Calculated properties

At the LDA level, LiBaTiH6 (F-43m) (remark: another spin order may be lower) shows a net magnetic moment of 1.00 μB/formula unit.

At the r²SCAN level, Ba3SrAs2 (P-3m1) shows a net moment per formula unit of 0.00 μB.

According to r²SCAN, Fe6 N1 Rh2 (P4mm) has a magnetic moment of 0.00 μB per formula unit.

According to r²SCAN+rVV10, Cu3 Ge1 H1 (Pm-3m) has a total spin moment of 0.00 μB/formula unit.

According to r²SCAN, Ca1 Ge2 Ru2 (I4/mmm) has a magnetic moment per formula unit of 0.00 μB.

At the r²SCAN level, SrLaHfTaO7 (Imma) shows a magnetic moment per formula unit of 0.00 μB.

According to PBE+U, Co1 O5 Sc1 Sr2 (Ima2) has a total magnetic moment of 0.00 μB per formula unit.

According to r²SCAN+rVV10, Ga4 Ge4 La3 (Immm) has a total spin moment per formula unit of 0.00 μB.

According to r²SCAN+D4, WOS (R3m) has a magnetic moment of 0.00 μB per formula unit.

At the HSEsol level, Au1 K1 Te2 (Pmmm) shows a total spin moment per formula unit of 0.00 μB.

According to GGA-PBEsol, Ba5 Pd4 S2 (Immm) has a magnetic moment per formula unit of 0.00 μB.

At the r²SCAN+U level, Cr1 O6 Sc1 Ta1 (P42nm) shows a net magnetic moment of 2.00 μB per formula unit.